First-principles data

crystal; symmetry; case; theory; remark; result
monoclinic BiSbTe₃; #10; n-type conduction; r2SCAN + SOC; The undoped crystal's own electrons and holes change the coefficient by 10 μV/K or more up to 10¹⁹ per cm³ at 300 K, up to 10¹⁹ at 600 K and up to 10²⁰ at 900 K, and the second set's often at heavier doping and lower temperature too. Those values, of which some even have their sign reversed, hang on the gap, and on giving electrons and holes the same relaxation time. r2SCAN usually makes a gap too narrow. HSE06 gives these bands a gap of 0.12 eV; maximum S²σ/τ at 300 K 6.4 ×10¹⁰ W/(m K² s)
orthorhombic Ca₃Si; #62; -; r2SCAN meta-GGA; -; N(EF) 0.23 per eV per atom
monoclinic AcGaS₃; #12; -; r2SCAN+rVV10; -; "electron mass parallel to the b-axis 0.46 m0; me* (5° from [10−1]) 0.48 m0; electron mass 25° off the ab-plane normal 0.67 m0"
LaRhAs; I41md; -1.5% biaxial strain in the (001) plane; DFT (PBEsol); -; "density of states within about 0.2 eV of the Fermi energy 0.536 states/eV per atom; E(ε) − E(0) 3.165 meV atom⁻¹; average in-plane stress (tensile positive) -1.606 GPa"
ScIn2GaO6; P-6m2; -; vdW-DF3-opt1; -; mean atomic volume 12.2 A^3/atom
monoclinic Ca₃Ga₂N₄; #15; gallium on the nitrogen site, Wyckoff position 8f (0.12, 0.33, 0.02); r2SCAN with HSE06 band edges; further charges may be stable; emission bandwidth at 300 K for hole capture by a center of charge -1 0.46 eV
orthorhombic WO₂F₂; #63; n-type conduction; r2SCAN + SOC; -; "thermopower S with 1e+18 carriers/cm³ at 900 K -689 μV/K; thermopower S with 1e+19 carriers/cm³ at 900 K -491 μV/K; thermopower S with 1e+20 carriers/cm³ at 900 K -293 μV/K; thermopower S with 1e+21 carriers/cm³ at 900 K -113 μV/K"
cubic Zr₃AsSe₃; #214; -; r2SCAN meta-GGA; -; "distance between the nearest zirconium and arsenic atoms 2.64 Å; distance between the nearest zirconium and selenium atoms 2.75 Å"
orthorhombic Y₂PdGe₆; #38; -; r2SCAN meta-GGA; -; "EFG Vzz (Pd) -3.72 ×10²¹ V/m²; η of the EFG at Pd 0.22; size of the Pd NMR quadrupolar coupling CQ 59.4 MHz; Pd NQR frequency ν_NQR (highest line) 17.6 MHz"
orthorhombic TaPtAl; #74; -; r2SCAN meta-GGA; -; formation enthalpy -0.74 eV per atom
rhombohedral Pt₄Cu₃; #146; -; r2SCAN meta-GGA; -; theoretical energy gap including spin-orbit interaction 0.00 eV
awaruite (FeNi₃); -; -; r2SCAN meta-GGA; -; bulk modulus K 210 GPa
orthorhombic Mn₃Al₂B₂; #65; FM state; DFT (PBEsol); -; total magnetic moment per atom 0.15 Bohr magnetons per atom
orthorhombic Ba₂InAsS₅; #36; holes in the valence band; r2SCAN + SOC; -; "thermopower S with 1e+18 carriers/cm³ at 900 K 695 μV/K; thermopower S with 1e+19 carriers/cm³ at 900 K 498 μV/K; thermopower S with 1e+20 carriers/cm³ at 900 K 300 μV/K; thermopower S with 1e+21 carriers/cm³ at 900 K 106 μV/K"
tetragonal Be₃P₂; #137; T = 600 K; r2SCAN meta-GGA; -; "median mean free path of heat-carrying phonons 20 nm; median group velocity vg of the heat carriers 4.7 km/s; thermal-conductivity-weighted median phonon lifetime 3.8 ps"
Ba2Fe2O5; C2/c; -; r2SCAN + SOC; -; magnetic anisotropy ΔE 0.029 meV per magnetic atom
monoclinic Li₂USe₃; #12; -; DFT (PBEsol); -; lowest zone-center optical phonon frequency (negative if imaginary) 60.55 cm^-1
tetragonal Zr₃GeO₈ (001) surface; #121; -; PET-MAD, on structures that it relaxed and DFT didn't; on the second side of (001), O next to Zr, H to O; "energy barrier for H₂O(ads) dissociation from a machine learning force field (MLFF), with structures optimised by the same model 0.26 eV; ETS for H₂O dissociation (relaxed and evaluated with an ML potential) -0.95 eV; co-adsorption energy of neighbouring H₂O fragments from a machine-learning interatomic potential at its own optimised geometries -1.14 eV"
VMnFeGa; F-43m; -; PET-OMat-S (machine-learned potential); -; "Hill-averaged shear modulus GH 94.95 GPa; VRH Young's modulus 244.7 GPa; C11 283.1 GPa; C12 147.8 GPa; C44 119.2 GPa; VRH Poisson's ratio 0.289"
orthorhombic C₆H₃Br₃N₂; #29; -; r2SCAN+rVV10; -; "electron mass parallel to the b-axis 1.2 m0; effective electron mass in the c direction 2.5 m0; effective electron mass in the a direction 14 m0"
orthorhombic SrCdGe; #62; -; HSE06 + SOC; -; "intrinsic carrier concentration at 300 K 8.3e+19 cm^-3; intrinsic carrier concentration at 600 K 1.2e+20 cm^-3; intrinsic carrier concentration at 900 K 1.7e+20 cm^-3"
Sr2FeO3; Immm; at 600 K; r2SCAN+U; -; "phonon frequency at 50% of cumulative κ_lat (grain size 100 nm) 97 cm^-1; phonon frequency at 90% of cumulative κ_lat (grain size 100 nm) 274 cm^-1"
tetragonal Ce₂Pt₄ZnSn₃; #115; (110)-plane biaxial strain: -1.5%; DFT (PBEsol); -; ε⊥ (normal to the (110) plane) 2.979 %
orthorhombic WRuIr₂; #40; -; r2SCAN meta-GGA; -; "average atomic basin volume of tungsten from Bader analysis 12.3 Å³; average atomic basin volume of ruthenium from Bader analysis 13.6 Å³; average atomic basin volume of iridium from Bader analysis 15.6 Å³"
trigonal K₄Hf₅O₁₂; #164; -; Boltzmann equation in r2SCAN; -; "relative coherence contribution to the lattice thermal conductivity at 300 K (BTE, r2SCAN) 13.40 %; max/min LTC anisotropy at 300 K (DFT-r2SCAN + BTE) 1.44; r2SCAN phonon thermal conductivity κph in the direction of poorest heat conduction at 300 K 3.11 W/(m·K); mean relative phonon linewidth at 300 K (BTE, r2SCAN) 2.77 %; average lattice thermal conductivity at 300 K from the Boltzmann transport equation with r2SCAN 4.01 W/(m·K)"
tetragonal Sc₅Co₂Au; #140; -; r2SCAN meta-GGA; -; Fermi-level DOS including spin-orbit effects 0.64 per eV per atom
A15 Ti₃Ir; #223; -; DFT (PBEsol); -; "rigidity modulus 12 GPa; Young's modulus (Y) 36 GPa"
rhombohedral CsReF₆; #148; -; r2SCAN meta-GGA; -; "abs(m_spin) on Re (SOC) 0.88 μ_B; net spin moment with SOC 1.93 μB per formula unit"
brownmillerite Sr₂MnGaO₅; -; -; r2SCAN meta-GGA; -; formation enthalpy -2.62 eV per atom
tetragonal Sr₅BiAs₂; #140; -; r2SCAN+rVV10; -; "size of the As NMR quadrupolar coupling CQ 32.7 MHz; As NQR frequency ν_NQR (highest line) 16.8 MHz"
hexagonal SrIn₂P₂; #194; -; r2SCAN+rVV10; -; "EFG Vzz (Sr) 0.177 ×10²¹ V/m²; η of the EFG at Sr 0.00; size of the Sr NMR quadrupolar coupling CQ 1.31 MHz; Sr NQR frequency ν_NQR (highest line) 0.218 MHz; EFG Vzz (In) -10.5 ×10²¹ V/m²; η of the EFG at In 0.00"
MoSi2-type Zr₂Pd; #139; -; r2SCAN meta-GGA; without LO-TO splitting; ω_max(Γ) 229 cm^-1